GGA-PBE gives Ge<sub>2</sub>SiC (P-4m2, #115) a mean density of states in a window of roughly ±0.2 eV centred on E<sub>F</sub> of 0.066 states/eV per atom.

PET-OMAD-S (machine-learned potential) gives BeZn<sub>3</sub>Se<sub>4</sub> (P-43m, #215) a bulk modulus of 65 GPa.

LDA gives tantalum diarsenide (I4/mmm, #139) a mean density of states in a window of roughly ±0.2 eV centred on E<sub>F</sub> of 0.441 states/eV per atom and an average electron speed at the Fermi level of 9.046 10⁵ m/s.

an independent-particle absorption spectrum (r²SCAN, shifted to HSE06's gap) predicts that InAlSiS4 (I222) has a Δn at 589 nm of 0.020, a refractive index at 589 nm of 2.36 and a computed absorption onset relative to the band gap of 0.05 eV.